Formula & Symmetry & Case & Method & Result \\
\hline
W₂Mo₂Mn₃ & P6/mmm, no. 191 & double counting: fixed, bands: pbesol, kelvin: 600 & PBEsol+DMFT at 600 K with a fixed double counting & spectral weight on magnetic ions normalised to the total at the poorer edge of the DMFT energy gap, assigned 0 if there is no gap or a broad band sets it 0.00 % \\
ruthenium diselenide & Pa3̄, no. 205 & - & HSE06 & calculated E_g^dir 1.64 eV \\
Ca₃Te₂S & P3̄m1, no. 164 & conduction-band electrons & HSE06 + spin-orbit coupling & maximum PF/τ at 300 K 10 ×10¹⁰ W/(m K² s); maximum PF/τ at 600 K 28 ×10¹⁰ W/(m K² s); maximum PF/τ at 900 K 51 ×10¹⁰ W/(m K² s) \\
Ca₂MnTaO₆ & P1̄, no. 2 & - & r2SCAN+U & mean Bader charge on calcium atoms 1.61 e; mean Bader charge on manganese atoms 1.87 e; mean Bader charge on tantalum atoms 2.98 e; mean Bader charge on oxygen atoms -1.35 e \\